DFT results

r2SCAN meta-GGA predicts that monoclinic HfSc₅C₄ (space group No. 12) has a unit cell volume (20 atoms) of 310.8 Å³. DFT (PBEsol) gives TbAl4 (space group Imma) a volume of the conventional unit cell of 368.5 Å³, a number of atoms in the cell of 20 and a volume per atom of 18.42 Å³. r2SCAN meta-GGA gives tetragonal ErGeS (space group No. 129) a volume of the unit cell of 123.0 Å³ and a number of atoms in the cell of 6. r2SCAN+rVV10+SOC predicts that orthorhombic W₂CSi (space group No. 44) has a cell volume of 101.5 Å³, a number of atoms in the cell of 8 and a volume per atom of 12.68 Å³. HSE06 hybrid DFT gives monoclinic NaO₂H (space group No. 8) a unit cell volume (8 atoms) of 79.60 Å³. MACE-MPA-0 (machine-learned potential) gives Nb4ZrC3 (space group P63/mmc) a volume of the unit cell (Z = 2) of 221.5 Å³ and a volume per atom of 13.84 Å³. r2SCAN+U gives Co8O9 (space group P-31m) a volume of the conventional unit cell (17 atoms) of 168.5 Å³ and a volume per atom of 9.910 Å³. DFT (PBEsol) predicts that orthorhombic Mg₆Ni₃RhCo₂ (space group No. 71) has a volume of the conventional unit cell (24 atoms) of 327.5 Å³ and a volume per atom of 13.64 Å³. N12 predicts that rhombohedral Ag₂SrSe₂ (space group No. 166) has a cell volume V (hexagonal axes, Z = 3) of 351.1 Å³ and a volume per atom of 23.41 Å³. r2SCAN+rVV10 predicts that monoclinic Cs₃B₃Te₂Se₄ (space group No. 15) has a unit-cell volume (Z = 4) of 1473 Å³. r2SCAN meta-GGA predicts that orthorhombic Ti₂BaNa₂Si₄O₁₄ (space group No. 46) has a unit cell volume (92 atoms) of 1174 Å³. DFT (PBEsol) predicts that Sc4InN5 (space group R-3m) has a unit cell volume (hexagonal axes, 30 atoms) of 342.8 Å³. r2SCAN meta-GGA predicts that tetragonal Al₂Pt₉Ni (space group No. 123) has a cell volume V of 175.2 Å³ and a number of formula units Z of 1. WC gives B1 cadmium(II) telluride a unit cell volume (8 atoms) of 214.9 Å³. DFT (PBE) gives cubic strontium (space group No. 225) a unit cell volume (4 atoms) of 218.8 Å³ and a volume per atom of 54.71 Å³. rigid-ion Morse (force field) predicts that B4 zinc(II) oxide has a volume of the unit cell of 46.52 Å³ and a number of atoms in the cell of 4. optB86b-vdW gives rhombohedral Zr₂CSn (space group No. 166) a cell volume V (hexagonal axes) of 216.3 Å³, a number of formula units Z of 3 and a volume per atom of 18.03 Å³. HSEsol+SOC predicts that tetragonal ZnAg₂Mg (space group No. 123) has a volume of the conventional unit cell of 65.75 Å³, a number of atoms in the cell of 4 and a volume per atom of 16.44 Å³. r2SCAN meta-GGA gives cubic GaNa₃H₆ (space group No. 225) a cell volume (Z = 4) of 460.0 Å³. PET-OMat-S (machine-learned potential) predicts that FeB-type titanium monosilicide (space group No. 62) has a volume of the unit cell of 119.6 Å³ and a number of formula units Z of 4. r2SCAN+D3(BJ) predicts that Mo3Se2Te4 (space group P3m1) has a unit cell volume of 219.7 Å³ and a number of formula units Z of 1. DFT (PBEsol) predicts that CoSn (space group P21/m) (remark: doubtful: it relaxed to a cell whose proportions differ from the given one's by over 8%) has a cell volume (Z = 2) of 62.38 Å³. DFT (PBE) predicts that polar lithium osmate has a cell volume V (hexagonal axes, 30 atoms) of 300.6 Å³. r2SCAN meta-GGA gives hexagonal GaZr₄C₂As (space group No. 187) a cell volume V of 134.0 Å³ and a number of atoms in the cell of 8.